Calculated properties

Au5MgGe in P4/mmm, no. 123 / r²SCAN / states at the Fermi level per eV per atom of its element (Au 5d): 0.097 / states at the Fermi level per eV per atom of its element (Ge 4s): 0.12 / states at the Fermi level per eV per atom of its element (Ge 4p): 0.45
Mo3Hf3As2P in P-62m, no. 189 / r²SCAN / field gradient Vzz (P): -1.07 ×10²¹ V/m² / field gradient's asymmetry (P): 0.00
V2CoPt in P4/mmm / r²SCAN / mean Bader basin volume (V): 9.9 Å³ / mean Bader basin volume (Co): 12.3 Å³ / mean Bader basin volume (Pt): 19.4 Å³
Y5Se in Cm, no. 8 / r²SCAN / electrons outside the atoms per formula unit: 0.27
calcium monoaluminate (CaAl2O4) in P21/m, no. 11, N_O defect, at (0.14, 0.25, 0.07) on a 2e lattice site / r2SCAN with HSE06 band edges (remark: further charges may be stable) / zero phonon line (electron capture at charge 0): 4.48 eV
Ca3Cu2O4F2 in I4/mmm / r²SCAN / energy above hull: 68 meV/atom / cohesive energy: 5.02 eV/atom / density: 4.30 g/cm³
VCr2MnTe6 in R3, no. 146 / r2SCAN+rVV10 / site moments (Mn): 3.97 μB / site moments (V): 2.23 μB
(10-10)-oriented Bi2La3Se surface in P-3m1, no. 164, 7.8 Å thick / PBEsol / calculated band gap: 0.0 eV